Calculated properties

| Formula | Space group | Case | Functional | Remark | Result |
|---|---|---|---|---|---|
| CuIrNiS₄ | Imma | iridium-site rhodium (RhIr), 1 in 4 | r²SCAN+SOC | - | density of states within about 0.4 eV of the Fermi level 0.453 states/eV per atom |
| Cl₄Pb₅Si₂Sr | C2/m | - | PBEsol | doubtful: it relaxed to a cell whose proportions differ from the given one's by over 8% | density of states within about 0.4 eV of the Fermi level 0.222 states/eV per atom; highest zone-centre vibration of the computed cell 309.2 cm⁻¹; energy of mixing from Sr3SiCl2 and Pb3SiCl2 in the Immm structure -69.82 meV/atom |
| F₂LiMn₃S₄ | P-3m1 | sulfur-site selenium (SeS) (3-fold site), 1 in 12 | r²SCAN+rVV10 | - | density of states within about 0.4 eV of the Fermi level 0.246 states/eV per atom; spin polarisation near the Fermi level 96.03 %; net spin moment of the cell 36 μB; largest spin moment on one atom 4.319 μB |
| Ag₂AuCu₅In₆Sn₂ | Fmm2 | - | PBEsol | doubtful | density of states within about 0.4 eV of the Fermi level 0.303 states/eV per atom |
| Al₇CdIr₂Sr₂ | P2/m | - | MS-B86bl | - | density of states within about 0.4 eV of the Fermi level 0.363 states/eV per atom |
| Se₄WZn | C2/c | - | PBEsol | - | density of states within about 0.4 eV of the Fermi level 0.298 states/eV per atom |
| Fe₂P₄Sr | I4/mmm | iron-site zinc (ZnFe), 1 in 8 | HSE06 | - | density of states within about 0.4 eV of the Fermi level 0.152 states/eV per atom; spin polarisation near the Fermi level 7.97 %; net spin moment of the cell 16.12 μB; largest spin moment on one atom 2.828 μB |
| 2H-TaSe2 | P63/mmc | Zr substituting for Ta, 12.5% Zr | rVV10 | doubtful: the cells may differ in a second way, such as a distortion that only some of them made, so their differences needn't come from the stated change | density of states within about 0.4 eV of the Fermi level 0.634 states/eV per atom |
| Ti4SnC2P | P-6m2 | Ta substituting for Ti (site 2 of 2), 1 in 16 | r²SCAN+SOC | - | density of states within about 0.4 eV of the Fermi level 0.345 states/eV per atom |
| Al₂CIn | C2/m | - | PBEsol | - | density of states within about 0.4 eV of the Fermi level 0.146 states/eV per atom; shear modulus (Hill average) 48.87 GPa; Young's modulus (Hill average) 126.5 GPa; Poisson's ratio (Hill average) 0.295; longitudinal speed of sound in a polycrystal 5.950 km/s; transverse speed of sound in a polycrystal 3.210 km/s |
| MoO₆TaV | P4₂nm | - | PBEsol | not the ground state; doubtful | density of states within about 0.4 eV of the Fermi level 0.417 states/eV per atom |
| Al₃Mo₃NbTa₂Ti₃ | Cmm2 | - | r²SCAN | - | density of states within about 0.4 eV of the Fermi level 0.524 states/eV per atom; highest zone-centre vibration of the computed cell 330.4 cm⁻¹; energy of mixing from TiNbMoAl and TiTaMoAl in the P4mm structure 0.376 meV/atom |